DFT results

r²SCAN gives SnLa4Ge in P2_1/m an elastic constant (C46) of -0.9 GPa.